Simulation summary

When D019 Fe3Ge [P6_3/mmc] is calculated with DFT-r2SCAN, the vibrational free energy (50 K) is 34 meV/atom, the vibrational free energy (100 K) is 32 meV/atom, the vibrational free energy (200 K) is 16 meV/atom, the vibrational free energy (298 K) is -11 meV/atom, the vibrational free energy (600 K) is -134 meV/atom and the vibrational free energy (1000 K) is -357 meV/atom.
We ran DFT-r2SCAN on Nb2O3 [R-3] and found that its vibrational free energy (50 K) is 67 meV/atom, its vibrational free energy (100 K) is 66 meV/atom, its vibrational free energy (200 K) is 59 meV/atom, its vibrational free energy (298 K) is 44 meV/atom, its vibrational free energy (600 K) is -35 meV/atom and its vibrational free energy (1000 K) is -197 meV/atom.
We ran r2SCAN+rVV10 on Ca2 S4 Sn1 [Cmmm] and found that its vibrational free energy (50 K) is 38 meV/atom, its vibrational free energy (100 K) is 35 meV/atom, its vibrational free energy (200 K) is 20 meV/atom, its vibrational free energy (298 K) is -5 meV/atom, its vibrational free energy (600 K) is -124 meV/atom and its vibrational free energy (1000 K) is -341 meV/atom.
We ran r2SCAN+U on Cr1 O6 Pr1 Te1 [P-31c] and found that its vibrational free energy (50 K) is 72 meV/atom, its vibrational free energy (100 K) is 70 meV/atom, its vibrational free energy (200 K) is 62 meV/atom, its vibrational free energy (298 K) is 47 meV/atom, its vibrational free energy (600 K) is -35 meV/atom and its vibrational free energy (1000 K) is -197 meV/atom.
We ran r2SCAN+rVV10 on Hg1 P1 Sb1 [P3m1] and found that its vibrational free energy (50 K) is 21 meV/atom, its vibrational free energy (100 K) is 13 meV/atom, its vibrational free energy (200 K) is -16 meV/atom, its vibrational free energy (298 K) is -57 meV/atom, its vibrational free energy (600 K) is -225 meV/atom and its vibrational free energy (1000 K) is -507 meV/atom.
We ran r2SCAN+rVV10 on As1 Cd1 P1 Sn1 [Cc] and found that its vibrational free energy (50 K) is 31 meV/atom, its vibrational free energy (100 K) is 26 meV/atom, its vibrational free energy (200 K) is 4 meV/atom, its vibrational free energy (298 K) is -29 meV/atom, its vibrational free energy (600 K) is -171 meV/atom and its vibrational free energy (1000 K) is -418 meV/atom.
When B4 Sc1 [P4/mbm] is calculated with DFT-r2SCAN, the vibrational free energy (50 K) is 108 meV/atom, the vibrational free energy (100 K) is 107 meV/atom, the vibrational free energy (200 K) is 102 meV/atom, the vibrational free energy (298 K) is 93 meV/atom, the vibrational free energy (600 K) is 35 meV/atom and the vibrational free energy (1000 K) is -92 meV/atom.
We ran DFT-r2SCAN on aluminum nitride [F-43m] and found that its vibrational free energy (50 K) is 99 meV/atom, its vibrational free energy (100 K) is 99 meV/atom, its vibrational free energy (200 K) is 96 meV/atom, its vibrational free energy (298 K) is 88 meV/atom, its vibrational free energy (600 K) is 36 meV/atom and its vibrational free energy (1000 K) is -84 meV/atom.
We ran r2SCAN+U on Mg2 O4 V1 [I4_1/amd] and found that its vibrational free energy (50 K) is 75 meV/atom, its vibrational free energy (100 K) is 74 meV/atom, its vibrational free energy (200 K) is 69 meV/atom, its vibrational free energy (298 K) is 57 meV/atom, its vibrational free energy (600 K) is -15 meV/atom and its vibrational free energy (1000 K) is -164 meV/atom.
When Fe1 Ge2 Li1 O6 [C2/c] is calculated with r2SCAN+U, the vibrational free energy (50 K) is 74 meV/atom, the vibrational free energy (100 K) is 73 meV/atom, the vibrational free energy (200 K) is 66 meV/atom, the vibrational free energy (298 K) is 52 meV/atom, the vibrational free energy (600 K) is -27 meV/atom and the vibrational free energy (1000 K) is -185 meV/atom.
When Ca4FeO5 [C2/m] is calculated with r2SCAN+U, the vibrational free energy (50 K) is 54 meV/atom, the vibrational free energy (100 K) is 53 meV/atom, the vibrational free energy (200 K) is 44 meV/atom, the vibrational free energy (298 K) is 27 meV/atom, the vibrational free energy (600 K) is -65 meV/atom and the vibrational free energy (1000 K) is -245 meV/atom.
When barium tetrafluoroborate [C2/m] is calculated with DFT-r2SCAN, the vibrational free energy (50 K) is 79 meV/atom, the vibrational free energy (100 K) is 76 meV/atom, the vibrational free energy (200 K) is 63 meV/atom, the vibrational free energy (298 K) is 42 meV/atom, the vibrational free energy (600 K) is -54 meV/atom and the vibrational free energy (1000 K) is -234 meV/atom.
We ran r2SCAN+rVV10 on ordered Hg0.75Cd0.25Te [P-43m] and found that its vibrational free energy (50 K) is 13 meV/atom, its vibrational free energy (100 K) is 2 meV/atom, its vibrational free energy (200 K) is -36 meV/atom, its vibrational free energy (298 K) is -85 meV/atom, its vibrational free energy (600 K) is -280 meV/atom and its vibrational free energy (1000 K) is -599 meV/atom.
We ran r2SCAN+rVV10 on Bi1 Ca2 Mg1 Sb1 [Cmc2_1] and found that its vibrational free energy (50 K) is 25 meV/atom, its vibrational free energy (100 K) is 19 meV/atom, its vibrational free energy (200 K) is -6 meV/atom, its vibrational free energy (298 K) is -41 meV/atom, its vibrational free energy (600 K) is -194 meV/atom and its vibrational free energy (1000 K) is -456 meV/atom.
When Mn1 O6 Pd2 [P-31m] is calculated with r2SCAN+rVV10, the vibrational free energy (50 K) is 79 meV/atom, the vibrational free energy (100 K) is 78 meV/atom, the vibrational free energy (200 K) is 72 meV/atom, the vibrational free energy (298 K) is 61 meV/atom, the vibrational free energy (600 K) is -9 meV/atom and the vibrational free energy (1000 K) is -155 meV/atom.
We ran DFT-r2SCAN on F12 O1 Rb2 Zr3 [R-3m] and found that its vibrational free energy (50 K) is 52 meV/atom, its vibrational free energy (100 K) is 49 meV/atom, its vibrational free energy (200 K) is 37 meV/atom, its vibrational free energy (298 K) is 15 meV/atom, its vibrational free energy (600 K) is -89 meV/atom and its vibrational free energy (1000 K) is -284 meV/atom.